Computed values

We ran hybrid DFT (HSE06) on Y2SeO6 [I-42m] and found that its E_f is -2.43 eV per atom. When cubic NbS₂ [Pa3̄] is calculated with r2SCAN+D3(BJ), the E_f is -0.87 eV per atom. Measurements on NbS2 (phase not stated) find a formation enthalpy of -356 kJ/mol (298.15 K). When monoclinic Sr₃BaS₂H₄ [Cm] is calculated with PET-MAD-S 1.6 (machine-learned potential), the E_f is -1.37 eV per atom. We ran r2SCANh on luzonite-type InGa3P4 [P-43m] and found that its E_f is -0.49 eV per atom.